Calculated properties

TiNb3 in Fm-3m, neutral Nb vacancy (next to 8 Nb), 32-atom cell; HSE06 hybrid DFT; mean density of states in a window of roughly ±0.4 eV centred on E_F 1.065 states/eV per atom
Mg₂Ru₃O₈ in No. 12; GGA-PBEsol (remark: doubtful: two programs disagree under PBEsol); mean density of states in a window of roughly ±0.4 eV centred on E_F 0.569 states/eV per atom; spin polarization ratio near the Fermi energy -27.81 %; maximum atom-resolved spin moment 1.059 μ_B
ScNbPd₆ in No. 123, Pt_Pd defect (next to 4 Nb and 8 Pd), 1 in every 24 substituted; N12; mean density of states in a window of roughly ±0.4 eV centred on E_F 0.490 states/eV per atom
Fe6NiPtN2 in P4/mmm, P4/mmm order with 67% unlike pairs; r2SCAN meta-GGA; mean density of states in a window of roughly ±0.4 eV centred on E_F 0.725 states/eV per atom; spin polarization ratio near the Fermi energy -77.08 %; maximum atom-resolved spin moment 2.812 μ_B; energy difference ΔE with respect to the Fm-3m ordered configuration -1.808 meV atom⁻¹
RuNi₃InSi₇ in No. 38, dopant pair: middle; GGA-PBEsol; mean density of states in a window of roughly ±0.4 eV centred on E_F 0.287 states/eV per atom; binding energy E_b of the defect pair (negative for attraction) -0.097 eV
In5GaN3As3 in P3m1; SCAN; mean density of states in a window of roughly ±0.4 eV centred on E_F 0.286 states/eV per atom
HfTiPt2Se8 in P2/m, neutral Pt vacancy (site 1 of 2), 24-atom cell; SCAN; mean density of states in a window of roughly ±0.4 eV centred on E_F 0.308 states/eV per atom
MgCo₂BiO₆ in No. 146, V_Bi× defect, 40-atom simulation cell; r2SCAN meta-GGA; mean density of states in a window of roughly ±0.4 eV centred on E_F 0.260 states/eV per atom; spin polarization ratio near the Fermi energy -38.69 %; net spin magnetic moment per cell 1.49 μ_B; maximum atom-resolved spin moment 0.212 μ_B
Hf₂TaMoSi₂ in No. 31; r2SCAN+D3(BJ); mean density of states in a window of roughly ±0.4 eV centred on E_F 0.261 states/eV per atom
Hf₃Rh₂In₃ in No. 189; GGA-PBEsol; mean density of states in a window of roughly ±0.4 eV centred on E_F 0.482 states/eV per atom
Pt₃Bi₂Se₂ in No. 199, Te_Se defect, 1 in every 8 substituted; r2SCAN+SOC; mean density of states in a window of roughly ±0.4 eV centred on E_F 0.308 states/eV per atom
ScAu₄Zn₃ in No. 123, V_Au× defect, 32-atom simulation cell; HSE06 hybrid DFT; mean density of states in a window of roughly ±0.4 eV centred on E_F 0.310 states/eV per atom
MnSnSb₂O₈ in No. 65, V_Sb× defect, 24-atom simulation cell; GGA-PBEsol (remark: not the ground state); mean density of states in a window of roughly ±0.4 eV centred on E_F 0.233 states/eV per atom; spin polarization ratio near the Fermi energy 81.51 %; net spin magnetic moment per cell 5 μ_B; maximum atom-resolved spin moment 2.311 μ_B
W₂ZnO₄ in No. 227; HISS; mean density of states in a window of roughly ±0.4 eV centred on E_F 0.274 states/eV per atom
InGaSb₂ in No. 123; GGA-PBEsol; mean density of states in a window of roughly ±0.4 eV centred on E_F 0.557 states/eV per atom; alloy formation enthalpy from the Fm-3m parent compounds InSb and GaSb 30.30 meV atom⁻¹
Li₈NbO₆ in No. 148; r2SCAN meta-GGA (remark: doubtful: a missing or small moment may come from starting with too little spin, or none); mean density of states in a window of roughly ±0.4 eV centred on E_F 0.398 states/eV per atom